Simulation summary

Formula & Symmetry & Method & Unit-cell volume (Z = 3) [Å³] & Volume per atom [Å³] \\
\hline
Li2Mo4O13 & P-1 & r2SCAN+U & 751.8 & 13.19 \\